First-principles data

* La3PN5 (space group I4/mcm): r2SCAN+rVV10 atomic volume 14.3 Å^3/atom
* GaMg2AgSe4 (space group I-42m, #121), holes in the valence band: HSE06 + spin-orbit coupling Seebeck coefficient (1e+18 cm⁻³ doping, 900 K) 770 μV/K, Seebeck coefficient (1e+19 cm⁻³ doping, 900 K) 571 μV/K, Seebeck coefficient (1e+20 cm⁻³ doping, 900 K) 375 μV/K, Seebeck coefficient (1e+21 cm⁻³ doping, 900 K) 188 μV/K
* ScZrV2Bi2 (space group I4mm): DFT (r2SCAN) near-Fermi-level density of states (DOS, window half-width ≈ 0.2 eV) 0.685 states/eV per atom
* MnZnMg2O4 (space group I-42m, #121), calculated at 300 K: r2SCAN+U cubic anharmonic force as a percentage of the harmonic force at classical thermal displacements 20, percent 4-phonon contribution to τ⁻¹ of heat-carrying phonons 7, 100 × κC/(κP + κC) 1
* brownmillerite barium indate, In-on-Ba antisite (InBa), growth conditions most conducive to defect formation: r2SCAN with HSE06 band edges defect formation enthalpy with the Fermi energy at midgap 0.68 eV
* sodium cyanate (space group Cm, #8): a fit to the RPA's screening (on r2SCAN's bands) reciprocal screening length 1.36 Å⁻¹
* CaCs2H4 (space group I4/mmm, #139): DFT (r2SCAN) occupation n_5p per Cs atom 6.0, centroid of the occupied Cs 5p PDOS (E_VBM = 0) -7.84 eV, occupation n_1s per H atom 1.6, centroid of the occupied H 1s PDOS (E_VBM = 0) -0.76 eV
* Nb3Ir in contact with α-Ga2O3(11-20): DFT (r2SCAN) interfacial energy σ -1.52 J/m2
* Pd2Si (space group P31m), Ni substituting for Pd (4-fold site), 1 in 18: hybrid DFT (HSE06) energy of substitution 0.47 eV
* Fe2Se3S (space group Pc, #7): r2SCAN+rVV10 enthalpy of formation -0.38 eV/atom
* MnNa2SiSe4 (space group P-4, #81): hybrid DFT (HSE06) theoretical minimum direct band gap 2.897 eV, max. atomic spin moment ms 4.421 μ_B
* BeMgSi2P4 (space group I-4, #82): DFT (r2SCAN) D_calc 2.36 g/cm³, energy relative to competing phases 54 meV atom⁻¹, cohesive energy Ec 3.98 eV/atom
* CdAg2SiTe3Se (space group Cm, #8): HSE06 + spin-orbit coupling undoped thermopower S at 600 K with relaxation time inversely proportional to the DOS -835 μV/K, undoped thermopower S at 900 K with relaxation time inversely proportional to the DOS -558 μV/K
* YCeO3 (space group Pnma, #62): DFT (r2SCAN) atomic volume 15.1 Å^3/atom
* Bi2PdFeZr2 (space group I-42d, #122), calculated at 300 K: DFT (r2SCAN) cubic anharmonic force as a percentage of the harmonic force at classical thermal displacements 13, percent 4-phonon contribution to τ⁻¹ of heat-carrying phonons 3, 100 × κC/(κP + κC) 3
* Rb3TlSe2O8 (space group P-3m1, #164): r2SCAN shifted to the HSE06 gap no(589 nm) 1.73, RI at 589 nm (along c) 1.76
* SnNa4O3 (space group Cc, #9): HSEsol theoretical direct gap Eg^dir 2.73 eV, theoretical Eg^SOC 2.59 eV, D_calc 3.30 g/cm³, energy relative to competing phases -29 meV atom⁻¹
* Zn2TeSe (space group R3m, #160): Boltzmann equation in r2SCAN+rVV10 Wigner coherence term as a fraction of the total lattice thermal conductivity at 300 K (r2SCAN, Boltzmann transport) 0.70 %, r2SCAN Boltzmann-transport lattice thermal conductivity anisotropy (highest/lowest direction) at 300 K 1.06, worst-direction phonon thermal conductivity kph at 300 K (Boltzmann transport, r2SCAN) 11.59 W/mK, average phonon broadening relative to mode frequency at 300 K from the BTE with the r2SCAN functional 1.05 %, κl,avg (300 K, phonon BTE, r2SCAN) 12.08 W/mK, r²SCAN+rVV10 κl,avg at T = 300 K and grain size d = 20 nm 2.99 W/mK
* SrLa5Ni2N6 (space group P4mm): DFT (r2SCAN) enthalpy of formation -1.22 eV/atom
* rubidium hexafluoroniobate (space group R-3, #148): DFT (r2SCAN) √⟨u²⟩ per Cartesian component for Rb at 298 K 0.170 Å, √⟨u²⟩ per Cartesian component for Nb at 298 K 0.141 Å, √⟨u²⟩ per Cartesian component for F at 298 K 0.194 Å
* MnFe2 (space group C2/m, #12), under uniaxial strain of -1.5% in the [010] direction: MEAM (force field) E(ε) − E(0) 0.509 meV atom⁻¹, σ (uniaxial, tension positive) -0.854 GPa
* CrSc2F8 (space group C2/m, #12): r2SCAN+U unsigned quadrupole coupling constant (QCC) of Cr 22.5 MHz, position of the highest-frequency peak in the chromium NQR spectrum 11.4 MHz
* PtPr2O4 (space group Cmce, #64): DFT (r2SCAN) electron effective mass along the b axis 1.4 m₀, c-axis electron effective mass 1.4 m₀
* Sn(100)/rock salt-structured HfN(110) interface: r2SCAN+rVV10 ideal work of separation (W_sep) 2.23 J/m2, W_adh (upper limit 2 × metal surface energy) 1.19 J/m2, angle of contact 0 degrees, separation between the metal and substrate slabs 2.45 Å